| compound | symmetry | case | theory | remark | result |
|---|---|---|---|---|---|
| SrThCl₆ | R3̄, No. 148 | [112̄0], [0001] shear strain component = +2.25% | SevenNet-0 (machine-learned potential) | doubtful: it relaxed to a cell whose proportions differ from the given one's by over 8% | strain energy 0.324 meV/atom; tangential stress 0.132 GPa |
| SrAlSiN3 | P21 | electrons | HSE06 with spin–orbit coupling | - | max. power factor/τ (T = 300 K) 18 ×10¹⁰ W/(m K² s); max. power factor/τ (T = 600 K) 41 ×10¹⁰ W/(m K² s); max. power factor/τ (T = 900 K) 63 ×10¹⁰ W/(m K² s) |